Computed values

| Crystal | Symmetry | Method | Result |
|---|---|---|---|
| orthorhombic Sn4Sb3Te | Cmmm | r2SCAN+rVV10 | shear modulus 28.1 GPa; Young's modulus 72.4 GPa; Poisson ratio 0.29; density 6.92 g/cm³; hydrostatic bulk modulus 57.3 GPa; universal anisotropy index 1.7 |
| triclinic RhCu2TeO6 | P-1 | r²SCAN | shear modulus 40.7 GPa; Young's modulus 109 GPa; Poisson ratio 0.34; density 6.13 g/cm³; hydrostatic bulk modulus 109 GPa; universal anisotropy index 1.2 |
| tetragonal Ir4NiCa2P3 | P-4m2 | r²SCAN | shear modulus 60.2 GPa; Young's modulus 163 GPa; Poisson ratio 0.35; density 10.4 g/cm³; hydrostatic bulk modulus 183 GPa; universal anisotropy index 0.64 |
| NdScO3 | Pnma | r2SCAN+rVV10 | shear modulus 90 GPa; Young's modulus 231 GPa |